First-principles data

| Formula | Space group | Method | Result |
|---|---|---|---|
| PdRbH₃ | P6₃/mmc | r²SCAN | EFG Vzz (Rb) 4.86 ×10²¹ V/m²; Rb quadrupolar asymmetry parameter ηQ 0.00; magnitude of the Rb quadrupole coupling constant 15.7 MHz; highest Rb NQR frequency 7.85 MHz; EFG Vzz (Pd) -8.96 ×10²¹ V/m²; Pd quadrupolar asymmetry parameter ηQ 0.00 |
| La5AsTe4 | I4/mmm | r2SCAN+rVV10 | EFG Vzz (As) -4.91 ×10²¹ V/m²; As quadrupolar asymmetry parameter ηQ 0.00; magnitude of the As quadrupole coupling constant 36.9 MHz; highest As NQR frequency 18.5 MHz |
| CrAuTe₂ | R3̄m | r2SCAN+rVV10 | EFG Vzz (Cr) 1.55 ×10²¹ V/m²; Cr quadrupolar asymmetry parameter ηQ 0.00; magnitude of the Cr quadrupole coupling constant 5.61 MHz; highest Cr NQR frequency 2.80 MHz; EFG Vzz (Te) 16.5 ×10²¹ V/m²; Te quadrupolar asymmetry parameter ηQ 0.00 |
| LaB₂C₂ | P4/mbm | r²SCAN | EFG Vzz (La) -6.56 ×10²¹ V/m²; La quadrupolar asymmetry parameter ηQ 0.00; magnitude of the La quadrupole coupling constant 32.7 MHz; highest La NQR frequency 7.00 MHz; EFG Vzz (B) 1.56 ×10²¹ V/m²; B quadrupolar asymmetry parameter ηQ 0.22 |